Computed values

Heusler Rh2CuSn in Fm-3m by rVV10 => volume of the conventional unit cell (16 atoms) 245.8 Å³
thallium lead iodide in Cmcm, No. 63 by r²SCAN => cell volume V (20 atoms) 845.0 Å³, volume per atom 42.25 Å³
ordered GeS₀.₅Se₀.₂₅Te₀.₂₅ in Pmmm, No. 47 by PET-OMAD-S (machine-learned potential) => cell volume (8 atoms) 171.8 Å³
Cu₃SbTe₄ in I4̄2m, No. 121 by GGA-PBEsol => unit cell volume 434.5 Å³, number of atoms in the cell 16, volume per atom 27.16 Å³
Cs₃LiAg₂Te₃ in P3m1, No. 156 by r2SCAN+rVV10 => cell volume (Z = 1) 330.8 Å³
Ba₂Sr₆Mg in Immm, No. 71 by r²SCAN => cell volume V 951.7 Å³, number of atoms in the cell 18
WMoSe₂Te₂ in P3m1, No. 156 by rVV10 => unit cell volume 286.6 Å³, number of formula units Z 2, volume per atom 23.88 Å³
ZrWN₂ in P4/mmm, No. 123 by GGA-PBE => unit-cell volume 44.55 Å³, number of formula units Z 1
ordered MgCuAs₀.₇₅P₀.₂₅ in I4mm, No. 107 by rMS-RPBEl => unit cell volume (24 atoms) 391.3 Å³, volume per atom 16.30 Å³
VMoN in P4/nmm, No. 129 by optB88-vdW => unit cell volume (Z = 2) 67.01 Å³
TiMo in Pm3̄m, No. 221 by PET-MAD-S 1.6 (machine-learned potential) => unit-cell volume 31.68 Å³, number of formula units Z 1
Co3Sn3As4 in Pbca by r2SCAN+rVV10 => cell volume (Z = 8) 1412 Å³
Sc₂Mn₄Al₃C₃ in Cmcm, No. 63 by GGA-PBE => unit-cell volume (48 atoms) 580.3 Å³
sulvanite copper niobium selenide in P4̄3m, No. 215 by GGA-PBEsol => unit cell volume 174.8 Å³, number of atoms in the cell 8
Fr2CuAgTiSe4 in C222 by TM => unit cell volume 520.8 Å³, number of formula units Z 2, volume per atom 28.93 Å³
CuCo₅S₈ in F4̄3m, No. 216 by r²SCAN => unit cell volume 838.9 Å³, number of formula units Z 4
Mg2Si2P3As in C2 by r²SCAN => volume of the conventional unit cell 343.3 Å³, number of formula units Z 2
Cu₂As in P4/nmm, No. 129 by PET-OMat-S (machine-learned potential) => cell volume V (Z = 2) 85.90 Å³, volume per atom 14.32 Å³
ordered In₀.₅Ga₀.₂₅Al₀.₂₅Sb₀.₇₅As₀.₂₅ in Pm, No. 6 by LDA => unit cell volume 469.7 Å³, number of atoms in the cell 16
MgAl in Fd3̄m, No. 227 by GGA-PBEsol => volume of the conventional unit cell (Z = 16) 611.7 Å³
Al4PAsSb2 in P3m1 by r²SCAN => unit cell volume 203.5 Å³, number of formula units Z 1
argon in R3̄m, No. 166 by r2SCAN+D3(BJ) (remark: doubtful: two programs disagree under rVV10) => conventional cell volume (hexagonal axes, 9 atoms) 334.2 Å³
Mg₂Hf₂SbAs in Cmcm, No. 63 by r²SCAN => unit-cell volume 517.4 Å³, number of formula units Z 4
SrZn₂Sb₂ in P3̄m1, No. 164 by GGA-PBE => cell volume V (Z = 1) 139.7 Å³